DFT results

r²SCAN run on hexagonal Au6Ga2Al (P-62m) finished: first-neighbor distance r(Au–Ga) = 2.55 Å, first-neighbor distance r(Au–Al) = 2.64 Å